K6OTe2 (space group Fm-3m, #225) by MACE-MPA-0 (machine-learned potential) → unit cell volume (36 atoms) 1307 Å³
MgTeMoO6 (space group P21212, #18) by rVV10 → unit cell volume 242.1 Å³, number of formula units Z 2, volume per atom 13.45 Å³
MgZn4O5 (space group I4/m) by SevenNet-l3i5 (machine-learned potential) → unit cell volume 202.1 Å³, number of formula units Z 2
Sc4PdAg3 (space group P4/mmm, #123) by PET-OMat-S (machine-learned potential) → unit cell volume 158.3 Å³, number of formula units Z 1
YSeF (space group P63/mmc, #194) by DFT (PBEsol) → unit cell volume (Z = 2) 106.7 Å³
fluorite-type SiO2 (space group Fm-3m, #225) by revPBE → unit cell volume (Z = 4) 98.54 Å³, volume per atom 8.212 Å³
Li3VO4 (space group Pmn21) by DFT (PBEsol) → unit cell volume (Z = 2) 168.0 Å³
Mn7VO12 (space group C2/c, #15) by r²SCAN+U → unit cell volume (Z = 4) 848.0 Å³
Cu5NbO4 (space group Immm, #71) by r2SCAN meta-GGA → unit cell volume (20 atoms) 233.6 Å³
B2 YRh by PW91 → unit cell volume 40.28 Å³, number of atoms in the cell 2
Y2Ag2Ga3 (space group C2/m, #12) by r2SCAN meta-GGA → unit cell volume (Z = 2) 281.5 Å³
YCo2B2 (space group I4/mmm, #139) by r2SCAN meta-GGA → unit cell volume (Z = 2) 117.5 Å³
TiTaWMo (space group Pmmm, #47) by HSE06 hybrid DFT → unit cell volume (Z = 1) 64.89 Å³, volume per atom 16.22 Å³
Nb15Al3Sn2 (space group P-4m2, #115) by r2SCAN meta-GGA → unit cell volume (Z = 2) 716.8 Å³
VRhCoIr (space group Pmmm, #47) by MACE-MPA-0 (machine-learned potential) → unit cell volume (Z = 1) 52.31 Å³
Mn3Co4 (space group I4mm) by r2SCAN meta-GGA → unit cell volume (14 atoms) 174.0 Å³
SiSn (space group P-6m2) by DFT-LDA → unit cell volume 104.6 Å³, number of formula units Z 2
NiPd3 (space group Pm-3m, #221) by PET-OMat-S (machine-learned potential) → unit cell volume 57.11 Å³, number of formula units Z 1
ZnCdTe2 (space group P-4m2, #115) by PBE+D2 → unit cell volume 124.6 Å³, number of atoms in the cell 4
SnGe2SSe5 (space group Cm) by r²SCAN+D3(BJ) → unit cell volume 424.5 Å³, number of formula units Z 2
ScGa3N4 (space group Cmcm, #63) by HSE06 hybrid DFT → unit cell volume 403.2 Å³, number of formula units Z 4
CsRbIn2As2O (space group Cm) by r2SCAN meta-GGA → unit cell volume 407.8 Å³, number of formula units Z 2
Cu2InGaS4 (space group I-42m, #121) by PBEsol+D3(BJ) → unit cell volume (16 atoms) 305.7 Å³
β-Si3N4 by PBE+D3 → unit cell volume 147.5 Å³, number of formula units Z 2, volume per atom 10.53 Å³